* Ta2N (space group P-31m): r2SCAN mean atomic volume V_at (T = 300 K) 13.37 Å³/atom, crystal density (300 K) 15.56 g cm⁻³, bulk modulus without zero-point or thermal effects 301 GPa, K(T = 0 K) 296 GPa, K(T = 300 K) 294 GPa, isobaric heat capacity at room temperature 62.4 J/(mol K) [experiment: Ta2N (hexagonal): density 15.8 g/cm³; Ta2N (phase not stated): bulk modulus 360 GPa, heat capacity 16.202 cal/(mol K) (298 K)]